r2SCAN+rVV10 predicts that tetragonal RhPdPb4 (space group I422, no. 97) has a magnetic moment per formula unit of 0.00 μB.
r2SCAN+rVV10 gives zeta-Ti4N3 a magnetic moment per formula unit of 0.00 μB.
r2SCAN+rVV10 gives monoclinic NaLiV2Mo2O12 (space group C2/m, no. 12) (remark: the magnetic order is undecided) a magnetic moment per formula unit of 0.34 μB.
DFT (r2SCAN) gives orthorhombic NaNdTi2O6 (space group Pmc21, no. 26) (remark: 4f moments left out) a magnetic moment per formula unit of 0.00 μB.
r2SCAN+U predicts that tetragonal KMoF6 (space group P42/mcm, no. 132) (remark: the magnetic order is undecided) has a magnetic moment per formula unit of 1.00 μB.
DFT (r2SCAN) predicts that orthorhombic Be28Al3C14N3 (space group Imm2, no. 44) has a magnetic moment per formula unit of 0.00 μB.
DFT (r2SCAN) predicts that orthorhombic Zn3SeS2 (space group Imm2, no. 44) has a magnetic moment per formula unit of 0.00 μB.
DFT-PBEsol gives cubic Rb2CuNiF6 (space group Fm-3m, no. 225) (remark: another spin order may be lower) a magnetic moment per formula unit of 1.0 μB.
DFT (r2SCAN) predicts that Ba3Pt4As4 (space group Immm) has a magnetic moment per formula unit of 0.00 μB.
DFT (r2SCAN) gives orthorhombic SrGa2Ge4 (space group Cmcm, no. 63) a magnetic moment per formula unit of 0.00 μB.
DFT-PBE predicts that trigonal NiPtCo (space group P3m1, no. 156) (remark: not the ground state; doubtful) has a magnetic moment per formula unit of 0.00 μB.
DFT-PBE predicts that rhombohedral Ba2Cd2As2Se (space group R-3m, no. 166) has a magnetic moment per formula unit of 0.00 μB.
HSE06+D3 gives trigonal cadmium indium sulfide (space group P-3m1, no. 164) a magnetic moment per formula unit of 0.00 μB.
hybrid DFT (HSE06) predicts that tetragonal Hf2VPd2 (space group I4/mmm, no. 139) (remark: another spin order may be lower) has a magnetic moment per formula unit of 3.05 μB.
DFT-PBEsol gives orthorhombic Zr3B3N (space group Cmcm, no. 63) a magnetic moment per formula unit of 0.00 μB.
r2SCAN+D3 predicts that Bi2O2(TeO3) (space group Cmc21) has a magnetic moment per formula unit of 0.00 μB.
r2SCAN+rVV10 predicts that cubic K2NaReH6 (space group Fm-3m, no. 225) has a magnetic moment per formula unit of 0.00 μB.
AM05+SOC predicts that hexagonal TiBiSe2 (space group P-6m2, no. 187) has a magnetic moment per formula unit of 0.49 μB.
r2SCAN+rVV10 gives rhombohedral NiAgZnBi2 (space group R3m, no. 160) a magnetic moment per formula unit of 0.00 μB.
r2SCAN+rVV10 predicts that Ba2IrO4 (space group I4/mmm) (remark: the magnetic order is undecided) has a magnetic moment per formula unit of 0.00 μB.
r2SCAN+rVV10 predicts that tetragonal Cs3AgSn4 (space group P-4m2, no. 115) has a magnetic moment per formula unit of 0.00 μB.
DFT-PBE gives TiIrCoNi (space group Pmmm) a magnetic moment per formula unit of 1.11 μB.
DFT (r2SCAN) predicts that orthorhombic Na5Li4Ta3S12 (space group Pmn21, no. 31) has a magnetic moment per formula unit of 0.00 μB.
DFT (r2SCAN) predicts that calcite-type chromium borate has a magnetic moment per formula unit of 0.00 μB.